Simulation summary

Crystal & Space group & Case & Method & Remark & Result \\
\hline
NSbSr$_2$Zn & P2$_1$/m & - & r2SCAN + spin-orbit coupling & The undoped crystal's own electrons and holes change the coefficient by 10 μV/K or more up to 10¹⁹ per cm³ at 900 K, and the second set's often at heavier doping and lower temperature too. Those values hang on the gap, and on giving electrons and holes the same relaxation time. r2SCAN usually makes a gap too narrow. HSE06 gives these bands a gap of 1.00 eV & intrinsic conductivity per unit relaxation time (σ/τ) at T = 600 K 0.015 ×10¹⁸ per Ω m s; intrinsic conductivity per unit relaxation time (σ/τ) at T = 900 K 0.24 ×10¹⁸ per Ω m s \\
ClLaMoO$_4$ & P2$_1$/c & - & DFT (r2SCAN) & - & calculated direct band gap 3.24 eV \\
SnO (tin oxide) & Cmce & at 2 GPa & HSE06+D3 & - & longest Sn–X distance (X = first-shell neighbor) 2.390 Å; volumetric strain -6.871 % \\
Y3RuAl3Si2 & P-62m & (11-21) surface & DFT (r2SCAN) & - & surface formation energy 1.50 J/m2 \\